Simulation summary

crystal; symmetry; system; functional; remark; CBM effective mass [m₀]
RaCaMgAs₂; Cmc2₁; -; r2SCAN+rVV10; -; 0.37
Na₄OBrI; I4mm; -; GGA-PBEsol; -; 0.29
RhScAl₂S₆; R3̄; -; vdW-DF2; -; 1.27
BaCaCdP₂; Cmc2₁; -; r2SCAN+rVV10; -; 0.40
SiP₂O₆F₂; P3̄; under biaxial strain of -0.75% in the (0001) plane; HLE16; -; 0.92
C₅H₄P₂O₃Se₂; P1̄; 2 GPa; HSE06+D3; doubtful; 2.04
Sr2ZnSb2; Ibam; -; r2SCAN+rVV10; -; 0.53
Mg3Te2S; Cm; -; HSE06+D3(BJ); -; 0.24
RbBS₂; R3̄c; -; r2SCAN+rVV10; -; 3.10
SeO₂ (selenium dioxide); P2₁2₁2₁; -; r2SCAN+D3(BJ); doubtful; 1.94
MgNiO₂; Pmmm; -; r2SCAN meta-GGA; -; 1.16
AgPbSeF; P4/nmm; +2% biaxial strain parallel to (001), zero out-of-plane strain; r2SCAN+rVV10; -; 0.71
Bi₂ScRhO₆; P2₁/c; -; r2SCAN meta-GGA; -; 0.88
BaSrFeTaO₆; F4̄3m; -; LDA+U; not the ground state; 0.61
K₂CuHCl₆; P2₁/c; -; r2SCAN+rVV10; -; 1.90
Rb₂TiSeS₂; Cmcm; -; r2SCAN+rVV10; -; 1.10
CsLiFe₂Br₈; C2/m; -; r2SCAN+U+rVV10; -; 37.00
C₁₃H₁₂CrO₅; P1̄; -; r2SCAN+rVV10; -; 8.50
Cs₂RbYF₆; P1̄; -; r2SCAN meta-GGA; -; 0.49
LuAgMo₂O₈; P3̄m1; 10 GPa; r2SCAN+SOC; -; 1.71
C8H12CaN2O8; P21/c; -; r2SCAN+rVV10; -; 3.80
Cu₃Ni(OH)₆Cl₂; R3̄m; -; r2SCAN+U; -; 21.00
In₂H₂Te₂SO₁₁; C2/c; -; r2SCAN+rVV10; -; 1.00
Ag₂Tl₂S₃Se; C2; -; AK13; doubtful: the gap is so narrow that the bands may be inverted; 0.07
Cs₂Mn₃S₄; C222; -; r2SCAN+rVV10; -; 1.80
CsSb₂F₁₁; P2₁/c; -; r2SCAN meta-GGA; -; 1.00
NaH₄F₅; I4₁/a; -; r2SCAN meta-GGA; -; 0.63
NaLiTcBr₆; P3̄1c; -; r2SCAN+rVV10; -; 7.60
chloranil (C₆Cl₄O₂); -; 3 GPa; r2SCAN+rVV10; doubtful; 2.46
NiInCr₄S₈; F4̄3m; -; r2SCAN meta-GGA; -; 1.60
Li4Ca3Mn2N6; C2/m; -; r2SCAN meta-GGA; -; 1.10
NaAu3TiTe4; P-43m; -; r2SCAN meta-GGA; -; 0.36